DFT results

1. AlTi$_3$C (Pm$\bar{3}$m, no. 221): PBEsol+DMFT Sommerfeld constant 7.635 mJ/(mol K²)
2. Cu$_3$AgCo (R3m, no. 160), biaxially strained by -2% in the (0001) plane: PBEsol+DMFT Sommerfeld constant 36.465 mJ/(mol K²)
3. MnFe$_3$B$_2$ (Fmm2, no. 42): PBEsol+DMFT Sommerfeld constant 86.52 mJ/(mol K²)
4. Ru$_2$TaMg (Fm$\bar{3}$m, no. 225): PBEsol+DMFT Sommerfeld constant 6.968 mJ/(mol K²)
5. Ni$_5$Ru (Amm2, no. 38), biaxially strained by +2.4% in the (010) plane: PBEsol+DMFT Sommerfeld constant 67.20 mJ/(mol K²)
6. NbTaCaBaO$_6$ (F$\bar{4}$3m, no. 216), using the BaSrTaNbO$_6$ cell parameters: PBEsol+DMFT Sommerfeld constant 8.72 mJ/(mol K²)
7. Ta2FeMo2Ni (C2/m): PBEsol+DMFT Sommerfeld constant 16.416 mJ/(mol K²)
8. HgCuO$_2$ (010) (C2/m, no. 12), slab thickness = 4.5 Å: PBEsol+DMFT Sommerfeld constant 14.972 mJ/(mol K²)
9. NiPt$_5$, slab model of the (010) surface, around 12 angstroms thick, outermost platinum swapped out for iridium: PBEsol+DMFT Sommerfeld constant 27.834 mJ/(mol K²)
10. nickel disilicide (NiSi$_2$) (Pnnm, no. 58): PBEsol+DMFT Sommerfeld constant 2.421 mJ/(mol K²)
11. Heusler TiFe2Sn (Fm-3m), +5.4% shear strain between [001] and [110]: PBEsol+DMFT Sommerfeld constant 1.428 mJ/(mol K²)
12. AgAu$_4$Ti (C2/m, no. 12): PBEsol+DMFT Sommerfeld constant 10.380 mJ/(mol K²)